With PBEsol, we obtain for Ru2GdB2 in Fddd a current-weighted electron mean free path at 300 K of 5.5 nm and a spin polarisation of the current towards the majority spin of -26 %.
Calculations on Ru4MnTa3 in Pmmm with PBEsol yield a current-weighted electron mean free path at 300 K of 5.0 nm and a magnitude of the current spin polarization of 0.0 %.